Computed values

r2SCAN gives LaCu3Se3 (P-31m) a ΔE$_f$ of -0.91 eV/atom.
PBEsol predicts that Ba$_2$Au$_2$STeF$_2$ (P4mm) has a calculated energy band gap of 0.53 eV.
HSE06 predicts that Cs$_3$NbBr$_7$ (Cm) has a magnitude of the largest Nb magnetic moment within atomic spheres of 0.70 Bohr magnetons.
r2SCAN gives AgTiF6 (P-1) a percent a-axis strain at 1% volumetric strain of 0.37, a relative change in lattice constant b (%) for a volume expansion of 1% of 0.70 and a percent expansion of the c axis for 1% volume expansion of -0.03.
EAM (force field) gives Pd$_5$Cu (P$\bar{6}$2m) a G$_{Hill}$ of 48.74 GPa, a Hill Young's modulus E$_H$ of 134.3 GPa, an elastic modulus C$_{11}$ of 266.9 GPa, an elastic modulus C$_{12}$ of 166.2 GPa, an elastic modulus C$_{13}$ of 126.6 GPa and an elastic modulus C$_{33}$ of 279.1 GPa.
HSE06 predicts that In$_3$GaSbAs$_3$ (Amm2) has a volume per atom of 28.6 Å3/atom.
r2SCAN+rVV10 predicts that the (Al_Sb + Sb_Al) defect complex in AlSb (charge: 0) has a formation energy of a pair of neighbouring anti-site defects of 2.64 eV.
r2SCAN gives the (114) facet of AgAl$_3$As$_2$Se$_2$ (P$\bar{4}$m2) (AgAl$_3$As$_2$Se$_2$-terminated, with AgAl$_3$As$_2$Se$_2$ beneath, from the bulk band edges) a surface IP of 5.47 eV.